First-principles data

Y-Ir-Cu compound YIrCu [Imma] by DFT (r2SCAN) → elastic constant C$_{44}$ 73.3 GPa, elastic constant C$_{55}$ 68.0 GPa, elastic constant C$_{66}$ 33.8 GPa
PuTa6Cl18 [R-3] by r2SCAN+U → hull distance 0.0 meV per atom, D$_{calc}$ 4.91 g/cm^3